Computed values

Formula & Symmetry & Method & Result \\
\hline
EuTa$_2$O$_6$ & Pnma & r²SCAN & hole effective mass along the b axis 11 m₀ \\
Cu$_2$ReCl$_6$ & R$\bar{3}$ & r2SCAN+rVV10 & effective mass of holes in the a–b plane 3.0 m₀; hole effective mass along c 15 m₀ \\
beryllium hydroxide & P4$_1$2$_1$2 & r²SCAN & effective mass of holes in the a–b plane 14 m₀; hole effective mass along c 3.5 m₀ \\
Sr$_2$Ti$_3$O$_8$ & C2/m & r²SCAN & hole effective mass along the b axis 1.5 m₀; m$_h$* (6° from c) 2.7 m₀; effective hole mass along a direction tilted 6° from the normal to the b–c plane 17 m₀ \\